DFT results

Within r²SCAN with HSE06 band edges, an In_Sn center in Ba3Sn2 (P43212) (in the growth that favours it most) is found to have a formation energy with Fermi level at valence band top (charge +1) of 0.28 eV, a formation energy with Fermi level at valence band top (charge 0) of 0.52 eV and a formation energy with Fermi level at valence band top (charge -1) of 0.93 eV.